Within r2SCAN+U, Tl2Ba2CaCu2O8 in I4/mmm is found to have an EFG Vzz (Ca) of -0.82 ×10²¹ V/m², a quadrupole asymmetry parameter for calcium of 0.00, an unsigned quadrupole coupling constant (QCC) of Ca of 0.812 MHz, a max. NQR freq. (Ca) of 0.174 MHz, an EFG Vzz (Cu) of -5.49 ×10²¹ V/m² and a quadrupole asymmetry parameter for copper of 0.00. Within r2SCAN, intermetallic WMn8Ru3 in P3m1, #156 is found to have an EFG Vzz (W) of -8.78 ×10²¹ V/m² and a quadrupole asymmetry parameter for tungsten of 0.28. Within r2SCAN+U, the yttrium iron ruthenium oxide Y2FeRuO7 in Imma, #74 is found to have an EFG Vzz (Fe) of 5.22 ×10²¹ V/m², a quadrupole asymmetry parameter for iron of 0.86, an EFG Vzz (Ru) of 9.36 ×10²¹ V/m², a quadrupole asymmetry parameter for ruthenium of 0.54, an unsigned quadrupole coupling constant (QCC) of Ru of 104 MHz and a max. NQR freq. (Ru) of 29.7 MHz. the nickel rhodium niobium oxide NiRhNbO6 in P42nm, #102 was studied in r2SCAN+U, where its EFG Vzz (Ni) equals -3.17 ×10²¹ V/m², its quadrupole asymmetry parameter for nickel equals 0.00, its unsigned quadrupole coupling constant (QCC) of Ni equals 12.4 MHz, its max. NQR freq. (Ni) equals 6.22 MHz, its EFG Vzz (Rh) equals 12.3 ×10²¹ V/m² and its quadrupole asymmetry parameter for rhodium equals 0.17. Within r2SCAN, intermetallic Ti6MoCo in I4/mmm, #139 is found to have an EFG Vzz (Mo) of -1.03 ×10²¹ V/m², a quadrupole asymmetry parameter for molybdenum of 0.00, an unsigned quadrupole coupling constant (QCC) of Mo of 0.548 MHz, a max. NQR freq. (Mo) of 0.164 MHz, an EFG Vzz (Co) of -0.41 ×10²¹ V/m² and a quadrupole asymmetry parameter for cobalt of 0.00. Within r2SCAN+rVV10, Sc4HfSb5 in Immm is found to have an EFG Vzz (Hf) of -4.20 ×10²¹ V/m², a quadrupole asymmetry parameter for hafnium of 0.55, an unsigned quadrupole coupling constant (QCC) of Hf of 342 MHz and a max. NQR freq. (Hf) of 71.0 MHz. NpPo in R-3m, #166 was studied in r2SCAN+rVV10, where its EFG Vzz (Po) equals 4.81 ×10²¹ V/m² and its quadrupole asymmetry parameter for polonium equals 0.00. ordered ZrSe1.5S0.5 in Pmn21, #31 was studied in r2SCAN+rVV10, where its EFG Vzz (S) equals 0.094 ×10²¹ V/m², its quadrupole asymmetry parameter for sulfur equals 0.15, its unsigned quadrupole coupling constant (QCC) of S equals 0.158 MHz and its max. NQR freq. (S) equals 0.080 MHz. the manganese zirconium sulfide Mn3Zr3S8 in R-3m, #166 was studied in r2SCAN, where its EFG Vzz (Zr) equals -1.91 ×10²¹ V/m², its quadrupole asymmetry parameter for zirconium equals 0.22, its unsigned quadrupole coupling constant (QCC) of Zr equals 8.14 MHz and its max. NQR freq. (Zr) equals 2.42 MHz. Within r2SCAN+rVV10, intermetallic Sr3Pd4Bi2 in C2/m, #12 is found to have an EFG Vzz (Bi) of -28.7 ×10²¹ V/m², a quadrupole asymmetry parameter for bismuth of 0.10, an unsigned quadrupole coupling constant (QCC) of Bi of 292 MHz and a max. NQR freq. (Bi) of 48.7 MHz. Within r2SCAN, FeNiRh4Al2 in P4/mmm is found to have an EFG Vzz (Rh) of -1.43 ×10²¹ V/m² and a quadrupole asymmetry parameter for rhodium of 0.21. Within r2SCAN, Pd2Te2Se in P21/m, #11 is found to have an EFG Vzz (Se) of 4.63 ×10²¹ V/m² and a quadrupole asymmetry parameter for selenium of 0.95. Ba2Pt6BSb in R-3m was studied in r2SCAN, where its EFG Vzz (Sb) equals -7.26 ×10²¹ V/m², its quadrupole asymmetry parameter for antimony equals 0.00, its unsigned quadrupole coupling constant (QCC) of Sb equals 95.3 MHz and its max. NQR freq. (Sb) equals 28.6 MHz. PbHClF2 in P21/m, #11 was studied in r2SCAN, where its EFG Vzz (Pb) equals 4.77 ×10²¹ V/m², its quadrupole asymmetry parameter for lead equals 0.95, its EFG Vzz (H) equals 1.98 ×10²¹ V/m², its quadrupole asymmetry parameter for hydrogen equals 0.00, its unsigned quadrupole coupling constant (QCC) of H equals 0.137 MHz and its max. NQR freq. (H) equals 0.103 MHz. Within r2SCAN+rVV10, Ba3Zr2Se7 in I4/mmm is found to have an EFG Vzz (Zr) of -1.29 ×10²¹ V/m², a quadrupole asymmetry parameter for zirconium of 0.00, an unsigned quadrupole coupling constant (QCC) of Zr of 5.48 MHz and a max. NQR freq. (Zr) of 1.64 MHz. KFeCl2F in P4/mmm, #123 was studied in r2SCAN+U, where its EFG Vzz (K) equals 0.17 ×10²¹ V/m², its quadrupole asymmetry parameter for potassium equals 0.00, its unsigned quadrupole coupling constant (QCC) of K equals 0.248 MHz, its max. NQR freq. (K) equals 0.124 MHz, its EFG Vzz (Fe) equals 14.2 ×10²¹ V/m² and its quadrupole asymmetry parameter for iron equals 0.00.